Calculated properties

* monoclinic O2Zr in #14, F–C defect pair (F_{O}–C_{O}): r²SCAN ΔE relative to the closest pair (lowest found, q = -1, d = 4.75 Å) 0.31 eV, ΔE relative to the closest pair (lowest found, q = -1, d = 4.85 Å) 0.36 eV
* periclase (MgO), vacancy–F defect pair (V_{Mg}–F_{O}): r²SCAN ΔE relative to the closest pair (lowest found, q = -1, d = 3.64 Å) 0.77 eV, ΔE relative to the closest pair (lowest found, q = -1, d = 4.7 Å) 0.69 eV
* β-N4Si3 in #176, P–O defect pair (P_{Si}–O_{N}): r²SCAN ΔE relative to the closest pair (lowest found, q = +2, d = 3.38 Å) -0.79 eV, ΔE relative to the closest pair (lowest found, q = +2, d = 3.91 Å) -0.80 eV
* diamond cubic Si in #227, Se–B defect pair (Se_{Si}–B_{Si}): r²SCAN ΔE relative to the closest pair (lowest found, q = +1, d = 3.85 Å) -0.01 eV, ΔE relative to the closest pair (lowest found, q = +1, d = 4.52 Å) 0.13 eV, ΔE relative to the closest pair (lowest found, q = +1, d = 5.45 Å) 0.20 eV
* c-In2O3, Hf–F defect pair (Hf_{In}–F_{O}): r²SCAN ΔE relative to the closest pair (lowest found, q = +2, d = 4.78 Å) -0.20 eV, ΔE relative to the closest pair (lowest found, q = +2, d = 4.98 Å) -0.22 eV
* wurtzite GaN in P63mc, Be on Ga's site next to Be on Ga's site: r²SCAN ΔE relative to the closest pair (lowest found, q = -2, d = 4.5 Å) -0.23 eV
* wurtzite ZnO in P63mc, Cl on O's site next to F on O's site: r²SCAN ΔE relative to the closest pair (lowest found, q = +2, d = 4.56 Å) -0.13 eV
* wurtzite BeO in P63mc, Li on Be's site next to a vacancy of Be: r²SCAN (remark: Li_Be–v_Be can rearrange into a lower defect) ΔE relative to the closest pair (lowest found, q = -3, d = 3.8 Å) -0.22 eV
* w-AlN, O–Hf defect pair (O_{N}–Hf_{Al}): r²SCAN ΔE relative to the closest pair (lowest found, q = +2, d = 3.08 Å) 0.08 eV, ΔE relative to the closest pair (lowest found, q = +2, d = 3.64 Å) -0.16 eV, ΔE relative to the closest pair (lowest found, q = +2, d = 4.37 Å) -0.24 eV
* cubic InP in #216, Sn–S defect pair (Sn_{In}–S_{P}): r²SCAN ΔE relative to the closest pair (lowest found, q = +2, d = 4.9 Å) -0.33 eV